| Compound | Space group | System | Theory | Phonon thermal conductivity [W/m-K] | κ_lat without phonon-isotope scattering [W/m-K] | Lattice thermal conductivity including grain-boundary scattering (100 nm grains) [W/m-K] | Thermal diffusivity due to phonons [mm²/s] | Heat capacity at constant volume (Cv) [MJ/(m³ K)] | Heat-capacity-weighted anharmonic linewidth-to-frequency ratio in percent |
|---|---|---|---|---|---|---|---|---|---|
| MgRu2O6 | P42/mnm | temperature: 300 K | r2SCAN | 21 | 21 | 11 | 7.2 | 2.85 | 1.1 |